{"compound": "ordered InP0.25As0.25Sb0.5", "space_group": "Aem2", "method": "r2SCAN meta-GGA", "unit cell volume [Å³]": 988.8, "number of atoms in the cell": 32}
{"compound": "Cr2PAs", "space_group": "P-6m2", "method": "GGA-PBE", "unit cell volume [Å³]": 59.70, "number of formula units Z": 1}
{"compound": "LaY2O3Br3", "space_group": "Pmmn", "method": "r2SCAN meta-GGA", "unit-cell volume [Å³]": 392.2, "number of atoms in the cell": 18}
{"compound": "PtLiAu2", "space_group": "P2/m", "method": "GGA-PBEsol", "unit-cell volume (Z = 3) [Å³]": 186.4}
{"compound": "SnSi4C3Ge2", "space_group": "Cm", "method": "r2SCAN+rVV10", "unit cell volume (20 atoms) [Å³]": 297.6}
{"compound": "ordered Zr0.5Hf0.5Ge", "space_group": "Pmmm", "method": "PET-MAD-S 1.6 (machine-learned potential)", "volume of the unit cell [Å³]": 74.80, "number of atoms in the cell": 4, "volume per atom [Å³]": 18.70}
{"compound": "AuPt", "space_group": "P4/mmm", "method": "GGA-PBEsol", "volume of the conventional unit cell (Z = 1) [Å³]": 31.89}
{"compound": "NaGaO2", "space_group": "R-3m", "method": "DFT-LDA", "unit cell volume (hexagonal axes, 12 atoms) [Å³]": 118.4}
{"compound": "Ti2Cu3Ag", "space_group": "P-6m2", "method": "MS1", "volume of the unit cell [Å³]": 83.53, "number of formula units Z": 1}
{"compound": "RbCdInI4Br2", "space_group": "C2", "method": "GGA-PBEsol", "unit cell volume (18 atoms) [Å³]": 740.5}
{"compound": "TiTa2CN2", "space_group": "P-6m2", "method": "r2SCAN meta-GGA", "remark": "doubtful", "unit cell volume [Å³]": 64.58, "number of formula units Z": 1}
{"compound": "Sr2FeAuO6", "space_group": "R-3", "method": "HSE06 hybrid DFT", "remark": "not the ground state; doubtful", "cell volume (hexagonal axes, Z = 3) [Å³]": 366.4}
{"compound": "Ru3Ge", "space_group": "Pnma", "method": "r2SCAN meta-GGA", "unit cell volume (16 atoms) [Å³]": 221.0}
{"compound": "Zr2CdC", "space_group": "P63/mmc", "method": "r2SCAN+rVV10", "volume of the conventional unit cell [Å³]": 145.4, "number of formula units Z": 2}
{"compound": "Ruddlesden–Popper NaYTiO4", "space_group": "P-421m", "method": "r2SCAN meta-GGA", "unit-cell volume (Z = 4) [Å³]": 349.4}
{"compound": "2H-NbS2", "method": "optB86b-vdW", "unit cell volume [Å³]": 113.8, "number of formula units Z": 2}